r2SCAN+rVV10 run on AmTe2O5Br (I4/mmm, #139) finished: E_hull = 0.0 meV per atom, cohesion energy = 4.33 eV per atom, mass density = 8.10 g cm⁻³, SOC-corrected formation energy = -1.732 eV per atom
r2SCAN meta-GGA run on Li2SmSbSe4 (P2/m, #10) (remark: 4f levels left out) finished: E_hull = 13 meV per atom, mass density = 5.26 g cm⁻³, SOC-corrected formation energy = -1.311 eV per atom
r2SCAN meta-GGA run on RaZnAm2O5 (I4/mcm, #140) finished: E_hull = 45 meV per atom, cohesion energy = 5.12 eV per atom, mass density = 10.65 g cm⁻³, SOC-corrected formation energy = -2.748 eV per atom
r2SCAN+U+rVV10 run on TlPbCoCl5 (C2/c, #15) finished: E_hull = 79 meV per atom, mass density = 4.46 g cm⁻³, SOC-corrected formation energy = -1.079 eV per atom